full-Heusler YPd2Bi by SevenNet-0 (machine-learned potential) -> unit-cell volume (Z = 4) 336.1 Å³
Ta4Mo3 in #191 by HSE06 -> unit-cell volume 121.4 Å³, number of atoms in the cell 7, volume per atom 17.35 Å³